Bi2SnPd6 [I4mm] / r2SCAN / average volume per atom 19.3 A^3/atom